According to DFT-r2SCAN, CuRuNiGe (space group F-43m) has an E above hull of 76 meV/atom, a cohesive energy (E_coh) of 4.78 eV/atom, a density of states at the Fermi energy of 0.47 per eV per atom, a γ_band of 4.40 mJ/(mol K²) and a density of 10.02 g/cm³.

According to DFT-r2SCAN, Al2Au9Sr (space group I41/amd) has an E above hull of 21 meV/atom, a cohesive energy (E_coh) of 3.70 eV/atom, a density of states at the Fermi energy of 0.33 per eV per atom, a γ_band of 9.4 mJ/(mol K²), a density of 14 g/cm³ and a ΔEf with SOC of -0.394 eV/atom.

At the DFT-r2SCAN level, Ca2Au2Ga (space group C2/m) shows an E above hull of 49 meV/atom, a cohesive energy (E_coh) of 3.53 eV/atom, a density of states at the Fermi energy of 0.60 per eV per atom, a γ_band of 7.00 mJ/(mol K²), a density of 7.77 g/cm³ and a ΔEf with SOC of -0.776 eV/atom.

According to DFT-PBEsol, MgPb2S2Se (space group I4/mmm) has a standard entropy at 298.15 K of 246.24 J/(mol K).

At the r2SCAN, quasi-harmonic to first order, at constant pressure, with the electrons' part, if any level, rocksaline WMgN2 shows a Cp(300 K) from r2SCAN of 69.2 J/(mol K).

At the PBEsol+DMFT level, hcp Nb (space group P63/mmc) shows an electronic specific heat coefficient of 3.778 mJ/(mol K²). In experiments on Nb (bcc, Im-3m), the Sommerfeld coefficient is 7.79 mJ/(mol K²).

At the PBEsol+DMFT level, Pt5PdCo2 (space group I4/mmm) shows an electronic specific heat coefficient of 190.56 mJ/(mol K²).

According to PBEsol+DMFT, TiZnGa (space group P63/mmc) has an electronic specific heat coefficient of 3.651 mJ/(mol K²).

According to PET-MAD, harmonic, on a structure that the potential relaxed and DFT didn't, YCu3O3 (space group P2/c) has a first phononic band gap edge ratio from a machine-learned interatomic potential (upper/lower, 1 when there is no gap) of 1, a ZPE (MLIP) of 53.2 meV/atom and a S_vib (298 K, MLIP) of 186.2 J/(mol K).

At the DFT-r2SCAN level, Sc5Y2 (space group C2/m) shows an E above hull of 94 meV/atom, a cohesive energy (E_coh) of 3.96 eV/atom, a density of states at the Fermi energy of 1.04 per eV per atom, a γ_band of 17.15 mJ/(mol K²) and a density of 3.45 g/cm³.

According to DFT-r2SCAN, SnMgDy (space group I4/mmm) (remark: 4f levels left out) has an E above hull of 0.0 meV/atom, a density of states at the Fermi energy of 0.33 per eV per atom, a γ_band of 2.34 mJ/(mol K²), a density of 6.67 g/cm³ and a ΔEf with SOC of -0.669 eV/atom.

According to DFT-r2SCAN, In8Ag4Eu (space group I4/mmm) has an E above hull of 27 meV/atom, a cohesive energy (E_coh) of 2.71 eV/atom, a density of states at the Fermi energy of 0.31 per eV per atom, a γ_band of 9.5 mJ/(mol K²) and a density of 8.44 g/cm³.

At the PBEsol+DMFT level, the (100) facet of PtCo2Mo (space group I-4m2) (3.7 Å film) shows an electronic specific heat coefficient of 51.68 mJ/(mol K²).

At the r2SCAN+rVV10 level, Y2SbP (space group R-3m) shows an E above hull of 38 meV/atom, a cohesive energy (E_coh) of 5.36 eV/atom, a density of states at the Fermi energy of 0.13 per eV per atom, a γ_band of 1.20 mJ/(mol K²), a density of 5.29 g/cm³ and a ΔEf with SOC of -1.609 eV/atom.

At the DFT-r2SCAN level, LaYMg2Ni8 (space group R3m) shows an E above hull of 0.0 meV/atom, a cohesive energy (E_coh) of 4.35 eV/atom, a density of states at the Fermi energy of 0.58 per eV per atom, a γ_band of 16.4 mJ/(mol K²) and a density of 7.19 g/cm³.

According to PBEsol+DMFT, VPdGeSi (space group Pmn21) has an electronic specific heat coefficient of 12.840 mJ/(mol K²).

According to PET-OMAD-S (machine-learned potential), PdIn2 (space group Fm-3m) has a lowest ω_opt(Γ) (< 0 if imaginary) of 127.3 cm⁻¹, an average linear CTE at 300 K of 18.66 10⁻⁶/K, a mean Gruneisen parameter ⟨γ⟩ (300 K) of 2.432, a molar heat capacity at constant pressure and 300 K of 75.84 J/(mol K) and a standard entropy at 298.15 K of 128.85 J/(mol K).

At the DFT-r2SCAN level, Al3Ni4Ti2 (space group P-3m1) shows an E above hull of 91 meV/atom, a cohesive energy (E_coh) of 4.85 eV/atom, a density of states at the Fermi energy of 0.62 per eV per atom, a γ_band of 13.05 mJ/(mol K²) and a density of 5.89 g/cm³.

At the r2SCAN+rVV10 level, Cd4ZnSe5 (space group R3m) shows a S_vib(50 K) of 84 J/(mol K), a S_vib(100 K) of 185 J/(mol K), a S_vib(200 K) of 330 J/(mol K), a S_vib(298 K) of 424 J/(mol K), a S_vib(600 K) of 594 J/(mol K) and a S_vib(1000 K) of 721 J/(mol K).

At the DFT-r2SCAN level, D024 Pd3Ti (space group P63/mmc) shows a CV,m at 50 K of 27.6 J/(mol K), a CV,m at 100 K of 66.4 J/(mol K), a CV,m at 200 K of 89.2 J/(mol K), a CV,m at 298 K of 94.8 J/(mol K), a CV,m at 600 K of 98.4 J/(mol K) and a CV,m at 1000 K of 99.2 J/(mol K).

According to DFT-r2SCAN, Rh4RaO8 (space group R-3m) has an E above hull of 57 meV/atom, a cohesive energy (E_coh) of 4.80 eV/atom, a density of states at the Fermi energy of 0.49 per eV per atom, a γ_band of 15.1 mJ/(mol K²), a density of 6.20 g/cm³ and a ΔEf with SOC of -1.264 eV/atom.

According to DFT-r2SCAN, Ba2Au3Ga4Ge (space group P-4m2) has an E above hull of 16 meV/atom, a cohesive energy (E_coh) of 3.55 eV/atom, a density of states at the Fermi energy of 0.50 per eV per atom, a γ_band of 11.8 mJ/(mol K²), a density of 8.89 g/cm³ and a ΔEf with SOC of -0.601 eV/atom.

According to DFT-r2SCAN, Ag8SeS2 (space group C2/m) has an E above hull of 85 meV/atom, a cohesive energy (E_coh) of 2.87 eV/atom, a density of states at the Fermi energy of 0.14 per eV per atom, a γ_band of 3.7 mJ/(mol K²) and a density of 7.69 g/cm³.

At the DFT-r2SCAN level, TiNb3V8 (space group P3m1) shows an E above hull of 21 meV/atom, a cohesive energy (E_coh) of 5.14 eV/atom, a density of states at the Fermi energy of 1.22 per eV per atom, a γ_band of 34.4 mJ/(mol K²) and a density of 6.79 g/cm³.

According to DFT-r2SCAN, Zn2Cu2IrNi2 (space group C2/m) has an E above hull of 67 meV/atom, a cohesive energy (E_coh) of 3.96 eV/atom, a density of states at the Fermi energy of 0.51 per eV per atom, a γ_band of 8.40 mJ/(mol K²), a density of 11.15 g/cm³ and a ΔEf with SOC of -0.087 eV/atom.

At the DFT-r2SCAN level, Ga2Sc5As (space group Amm2) shows an E above hull of 0.0 meV/atom, a cohesive energy (E_coh) of 4.42 eV/atom, a density of states at the Fermi energy of 0.57 per eV per atom, a γ_band of 10.80 mJ/(mol K²) and a density of 4.46 g/cm³.

According to r2SCAN+rVV10, EuAgK2Cl6 (space group R-3m) has an E above hull of 83 meV/atom, a cohesive energy (E_coh) of 3.50 eV/atom, a density of states at the Fermi energy of 0.34 per eV per atom, a γ_band of 7.9 mJ/(mol K²) and a density of 3.06 g/cm³.

According to DFT-r2SCAN, Cu2AsO4Cl (space group P21/m) has a S_vib(50 K) of 15.2 J/(mol K), a S_vib(100 K) of 52.8 J/(mol K), a S_vib(200 K) of 125.6 J/(mol K), a S_vib(298 K) of 183.2 J/(mol K), a S_vib(600 K) of 303.2 J/(mol K) and a S_vib(1000 K) of 400.8 J/(mol K).

At the r2SCAN+rVV10 level, MnTiTe4 (space group P-3m1) shows an E above hull of 13 meV/atom, a cohesive energy (E_coh) of 3.67 eV/atom, a density of states at the Fermi energy of 0.52 per eV per atom, a γ_band of 7.38 mJ/(mol K²), a density of 6.26 g/cm³ and a ΔEf with SOC of -0.607 eV/atom.

At the DFT-r2SCAN level, In2Pd3Ba (space group P6/mmm) shows an E above hull of 16 meV/atom, a cohesive energy (E_coh) of 3.88 eV/atom, a density of states at the Fermi energy of 0.26 per eV per atom, a γ_band of 3.66 mJ/(mol K²) and a density of 8.63 g/cm³.

According to DFT-r2SCAN, koechlinite (MoBi2O6) has a CV,m at 50 K of 44.1 J/(mol K), a CV,m at 100 K of 89.1 J/(mol K), a CV,m at 200 K of 147.6 J/(mol K), a CV,m at 298 K of 177.3 J/(mol K), a CV,m at 600 K of 209.7 J/(mol K) and a CV,m at 1000 K of 218.7 J/(mol K).

According to PBEsol+DMFT, Al2Co4Ir (space group R3m) has an electronic specific heat coefficient of 76.93 mJ/(mol K²).